Computed values

Compound & Symmetry & System & Functional & Remark & me* [mₑ] \\
\hline
MnKF6 & P-1 & - & r2SCAN+U & - & 3.60 \\
YSF & C2/m & - & DFT (PBEsol) & - & 0.76 \\
SnSrSi3O9 & P-6c2 & - & DFT (r2SCAN) & - & 0.51 \\
CrIn2NaCl6 & P2_1/c & - & r2SCAN+U+rVV10 & - & 2.80 \\
ULa2N4 & Pbam & - & DFT (r2SCAN) & - & 2.90 \\
ErHo2Na3S6 & C2/m & - & DFT (r2SCAN) & - & 0.54 \\
K2Bi2US6 & C2/m & - & r2SCAN+rVV10 & - & 20.00 \\
CaMn2O6 & C2/m & - & r2SCAN+U & - & 6.60 \\
RbHgPdF6 & C2 & - & DFT (r2SCAN) & - & 37.00 \\
C12H8AgN5O3 & C2 & under an applied pressure of 4.5 GPa & HSE06+D3(BJ) & - & 1.74 \\
YAuO2 & R-3m & - & DFT (r2SCAN) & - & 0.44 \\
C4H10N2O2 & Pnma & - & r2SCAN+D3(BJ) & - & 2.16 \\
IrCsS2 & R-3m & - & SOGGA & - & 0.35 \\
Cd2Ag2RbCl7 & I4/mmm & - & r2SCAN+rVV10 & - & 0.45 \\
HgCeLi2Se4 & P2/m & - & DFT (r2SCAN) & - & 40.00 \\
CdAlBiTe & R3m & - & r2SCAN+rVV10 & - & 0.04 \\
RbH2Cl & Pmmn & - & r2SCAN+rVV10 & - & 0.86 \\
CdGa4P4S & R3m & - & hybrid DFT (HSE06) & doubtful & 0.32 \\
CaN6 & Fddd & -1.2% biaxial strain in the (100) plane & hybrid DFT (HSE06) & - & 0.78 \\
Bi3SbO2S4 & Cm & under an applied pressure of 3 GPa & DFT (LDA) & - & 0.26 \\
MgCaPH & P6_3mc & - & DFT (PBEsol) & - & 0.55 \\
Cd2Cs3Cl4F3 & Imm2 & - & r2SCAN+rVV10 & - & 0.49 \\
LiCsSiP2 & C2/m & - & r2SCAN+rVV10 & - & 0.34 \\
silicon phosphide (SiP) & R3m & 2D sheet, layer count 2 & DFT (r2SCAN) & - & 0.25 \\
sodium orthoantimonate (Na3SbO4) & I-43m & - & DFT (PBEsol) & - & 0.37 \\
C7H5NO5 & P-1 & -0.75% (001) biaxial strain & rVV10 & - & 3.35 \\
InBa2O3F & P4/nmm & - & DFT (r2SCAN) & - & 0.38 \\
EuBaI2Br2 & P2/c & - & r2SCAN+rVV10 & - & 1.00 \\
TaCaNa5P4 & Cc & - & DFT (r2SCAN) & - & 0.83 \\
Sr4AsS2Cl & I4/mmm & - & r2SCAN+rVV10 & - & 0.41 \\
Pd3P2O8 & P-1 & - & DFT (r2SCAN) & doubtful & 1.62 \\
U2CeTl3Se6 & C2/m & - & r2SCAN+rVV10 & - & 22.00 \\